First-principles data

| Formula | Symmetry | Method | Remark | Magnetic moment per formula unit [μB] |
|---|---|---|---|---|
| Zn3Ti2N4 | R3m | r2SCAN | - | 0.00 |
| RuNiCoAl2 | I4mm | PBE | another spin order may be lower | 2.38 |
| Pb2SnTaSe2 | P-6m2 | r2SCAN | - | 0.00 |
| Rb2PbO3 | Cmc21 | r2SCAN+rVV10 | - | 0.00 |
| PdCo2Pt5Ni2 | P2/m | PBEsol+SOC | another spin order may be lower | 6.63 |
| Li2Cu2UTe4 | C2/m | r2SCAN+rVV10 | - | 0.00 |
| LiTiPdAl | F-43m | r2SCAN+rVV10 | - | 0.00 |
| BaSnF6 | R-3m | r2SCAN | - | 0.00 |
| Ba2MnZn2F10 | C2/m | PBE+U | - | 0.00 |
| Ca4V2O9 | P63/m | r2SCAN | - | 0.00 |
| CoTh5Se4 | I4/m | r2SCAN | - | 0.39 |
| K3HoSi2O7 | P63/mcm | PBE0 | 4f moments left out | 0.00 |
| In8Se | I4/mmm | r2SCAN+rVV10 | - | 0.00 |
| LiNi3Si | Cmcm | r2SCAN | - | 0.00 |
| InOI | Pmmn | HSE06+D3 | - | 0.00 |
| Ba2ZnBiN | P21/m | r2SCAN+rVV10 | - | 0.00 |
| CuNiF6 | R32 | r2SCAN+U | - | 1.00 |
| BiNiRhO6 | P42nm | r2SCAN+U | - | 0.00 |
| LiMo3N4 | P63/mmc | r2SCAN | - | 0.00 |
| Ba3SrFe2S9 | P3m1 | HSE06 | not the ground state | 0.64 |
| HgIn | P-6m2 | r2SCAN | - | 0.00 |
| NaCaLaN2 | P3m1 | r2SCAN+rVV10 | - | 0.00 |
| Ag8Cu8Hg7MnGe8S32 | I-4 | r2SCAN | the magnetic order is undecided | 5.00 |
| LiMnBiO | Pmma | r2SCAN+rVV10 | - | 0.00 |